DFT results

| formula | space group | case | method | remark | result |
|---|---|---|---|---|---|
| AgCu₅F₁₂ | P1̄, no. 2 | - | r2SCAN+U | - | energy above hull 9 meV/atom; density 5.03 g/cm³ |
| V₃FeGa₂ | Cmmm, no. 65 | - | r²SCAN | - | electrons per atom (filled shells, Ga 4p) 2.5; band centre from the Fermi level (filled shells, Ga 4p) -3.80 eV |
| InAsSe₃ | C2/m, no. 12 | holes | r2SCAN with spin–orbit coupling | The undoped crystal's own electrons and holes change the coefficient by 10 μV/K or more up to 10¹⁹ per cm³ at 600 K and up to 10²⁰ at 900 K, and the second set's often at heavier doping and lower temperature too. Those values, of which some even have their sign reversed, hang on the gap, and on giving electrons and holes the same relaxation time. r2SCAN usually makes a gap too narrow. HSE06 gives these bands a gap of 0.87 eV | Seebeck coefficient at 600 K (doping 1e+19 per cm³) 383 μV/K; Seebeck coefficient at 600 K (doping 1e+20 per cm³) 250 μV/K |
| HfTi₄In₃ | P4/mmm, no. 123 | - | r²SCAN | - | mean Bader charge (Hf) 0.29 e; mean Bader charge (Ti) 0.71 e; mean Bader charge (In) -1.05 e |
| Hf₂TiN₃ | P2₁/m, no. 11 | - | r²SCAN | - | density of states within about 0.4 eV of the Fermi level 0.352 states/eV per atom |
| LuZnSn2 | P4/nmm | - | r²SCAN | - | unscreened plasma energy of free electrons 5.57 eV; least unscreened plasma energy over polarisations 4.40 eV; lowest plasmon 14.38 eV; sunlight absorbed by an opaque piece 37 %; daylight through a 10 nm film 15 %; width of hyperbolic range 0.00 eV |
| C₁₀H₂₁NO₇Zn | P1̄, no. 2 | - | r2SCAN+rVV10 | - | field gradient Vzz (N) -8.65 ×10²¹ V/m²; field gradient's asymmetry (N) 0.03; quadrupole coupling size (N) 4.27 MHz; highest NQR line (N) 3.23 MHz; field gradient Vzz (Zn) -4.16 ×10²¹ V/m²; field gradient's asymmetry (Zn) 0.36 |
| Sr₃Al₂P₄ | C2/c, no. 15 | S replacing P, 8f position, fractional coordinates 0.16, 0.08, 0.58, synthesis conditions most favouring the defect | r2SCAN with HSE06 band edges | - | formation energy with Fermi level in mid gap 0.62 eV |
| CoCu2Al2 | I4mm | - | MACE-MPA-0 (machine-learned potential) | - | bulk modulus 146 GPa |
| C₁₂H₁₆CuN₄O₄ | P2₁/c, no. 14 | - | r2SCAN+rVV10 | - | other spins edge below the valence band top 0.33 eV; other spins edge above the conduction band bottom 1.25 eV |
| Cs₃ZnH₅ | I4/mcm, no. 140 | - | r²SCAN | - | nearest neighbours (Zn–H) 1.66 Å; nearest neighbours (Cs–H) 3.03 Å |
| ordered Sr₂PI₀.₅Br₀.₅ | R3̄m, no. 166 | - | r2SCAN with spin–orbit coupling | - | valence spin splitting 0.00 meV; valence spin splitting coefficient α 0.00 eV Å; conduction spin splitting 0.00 meV; conduction spin splitting coefficient α 0.00 eV Å |